DFT results

| Crystal | Space group | Theory | Result |
|---|---|---|---|
| CaPtGe | Imm2, No. 44 | DFT-r2SCAN | shortest Pt–Ge distance 2.53 Å; shortest Ca–Ge distance 3.02 Å; shortest Ca–Pt distance 3.04 Å |
| TlMnAuS2 | Cmme, No. 67 | DFT-r2SCAN | shortest Au–S distance 2.33 Å; shortest Mn–S distance 2.41 Å; shortest Tl–S distance 3.31 Å |
| Ba4SrSn5O15 | R-3m | DFT-r2SCAN | shortest Sn–O distance 2.05 Å; shortest Sr–O distance 2.87 Å; shortest Ba–O distance 2.89 Å |
| Pd3S8 | R-3 | DFT-r2SCAN | d_NN(S–S) 2.00 Å; shortest Pd–S distance 2.47 Å |
| Cr6Ni16Si7 | Fm-3m | DFT-r2SCAN | shortest Ni–Si distance 2.24 Å; shortest Cr–Ni distance 2.64 Å |
| TiNb6Au | Amm2, No. 38 | DFT-r2SCAN | shortest Ti–Nb distance 2.78 Å; d_NN(Nb–Nb) 2.80 Å; shortest Ti–Au distance 2.82 Å |
| Fr3IrH6 | Fm-3m, No. 225 | DFT-r2SCAN | shortest Ir–H distance 1.68 Å; shortest Fr–H distance 2.96 Å |
| La2Ni2Ga | Immm, No. 71 | DFT-r2SCAN | shortest Ni–Ga distance 2.58 Å; shortest La–Ni distance 2.93 Å |
| LiCeZr2N4 | Cmcm, No. 63 | DFT-r2SCAN | shortest Li–N distance 1.90 Å; shortest Zr–N distance 2.15 Å; shortest Ce–N distance 2.42 Å |
| germanium ditelluride | I-42d, No. 122 | r2SCAN+rVV10 | shortest Ge–Te distance 2.60 Å |
| Rb3K3SnI8 | R-3m, No. 166 | r2SCAN+rVV10 | shortest Sn–I distance 3.21 Å; shortest K–I distance 3.49 Å; shortest Rb–I distance 3.61 Å |
| Rb3Sr2NpSe6 | C2/m, No. 12 | r2SCAN+rVV10 | shortest Np–Se distance 2.79 Å; shortest Sr–Se distance 3.10 Å; shortest Rb–Se distance 3.37 Å |
| Zr3NbFe4 | P4/mmm, No. 123 | DFT-r2SCAN | shortest Nb–Fe distance 2.66 Å; shortest Zr–Fe distance 2.73 Å |
| LiAg2CeCl8 | P2/m, No. 10 | r2SCAN+rVV10 | shortest Ag–Cl distance 2.50 Å; shortest Li–Cl distance 2.56 Å; shortest Ce–Cl distance 2.60 Å |
| quadruple perovskite SmCu3Mn4O12 | - | r2SCAN+U | shortest Mn–O distance 1.92 Å; shortest Cu–O distance 1.96 Å; shortest Sm–O distance 2.54 Å |
| Sc3RhGa2AlSn2 | Amm2, No. 38 | DFT-r2SCAN | shortest Rh–Al distance 2.57 Å; shortest Rh–Ga distance 2.62 Å; shortest Sc–Rh distance 2.72 Å; shortest Ga–Sn distance 2.76 Å |
| Sc4Co2CuZn | R-3m, No. 166 | DFT-r2SCAN | shortest Sc–Cu distance 2.75 Å; shortest Sc–Co distance 2.77 Å; shortest Sc–Zn distance 2.80 Å |
| CsBiCuF6 | P1 | DFT-r2SCAN | shortest Cu–F distance 1.88 Å; shortest Bi–F distance 2.11 Å; shortest Cs–F distance 2.92 Å |
| BaNpMoO6 | P312 | DFT-r2SCAN | shortest Mo–O distance 1.93 Å; shortest Np–O distance 2.21 Å; shortest Ba–O distance 2.73 Å |
| BaNiRuGe2 | I-4m2, No. 119 | DFT-r2SCAN | shortest Ni–Ge distance 2.39 Å; shortest Ru–Ge distance 2.39 Å; shortest Ba–Ge distance 3.44 Å |
| Ba2BeUS5 | Cmc2_1, No. 36 | r2SCAN+rVV10 | shortest Be–S distance 2.02 Å; shortest U–S distance 2.62 Å; shortest Ba–S distance 3.06 Å |
| Li4GeRuO6 | C2, No. 5 | DFT-r2SCAN | shortest Ge–O distance 1.90 Å; shortest Ru–O distance 1.99 Å; shortest Li–O distance 2.04 Å |
| NaUGeO5 | C2/c, No. 15 | r2SCAN+U | shortest Ge–O distance 1.75 Å; shortest U–O distance 2.10 Å; shortest Na–O distance 2.34 Å |
| PbMnPaO6 | C2 | DFT-r2SCAN | shortest Mn–O distance 1.93 Å; shortest Pa–O distance 2.12 Å; shortest Pb–O distance 2.13 Å |
| Ti3Fe | Immm | DFT-r2SCAN | shortest Ti–Fe distance 2.48 Å |
| TaCl4F | I-4, No. 82 | r2SCAN+rVV10 | shortest Ta–F distance 2.07 Å; shortest Ta–Cl distance 2.25 Å |
| C2H4AgN3S2 | P2_1/c, No. 14 | r2SCAN+rVV10 | shortest N–H distance 1.01 Å; shortest C–N distance 1.17 Å; shortest C–S distance 1.65 Å; shortest Ag–S distance 2.47 Å |
| Li6Bi2O7 | P21/c | DFT-r2SCAN | shortest Li–O distance 1.95 Å; shortest Bi–O distance 2.15 Å |
| La2Pd6AuB | C2/m, No. 12 | DFT-r2SCAN | shortest Pd–B distance 2.06 Å; shortest Pd–Au distance 2.72 Å; shortest La–Pd distance 2.98 Å |
| Nb3CrGa2C2 | P3m1, No. 156 | DFT-r2SCAN | shortest Cr–C distance 2.02 Å; shortest Nb–C distance 2.17 Å; shortest Cr–Ga distance 2.74 Å; shortest Nb–Ga distance 2.82 Å |
| V3Fe5 | Cmmm | DFT-r2SCAN | shortest V–Fe distance 2.50 Å; d_NN(Fe–Fe) 2.52 Å |
| Ca2RhPt3Si4 | P-4m2, No. 115 | DFT-r2SCAN | shortest Pt–Si distance 2.42 Å; shortest Rh–Si distance 2.44 Å; shortest Ca–Pt distance 3.13 Å |